Computed values

At the DFT-PBEsol level, Na₃ZnF₆ [C2/m, No. 12] shows a mean Na-site bond distance (CN = 6) of 2.383 angstrom.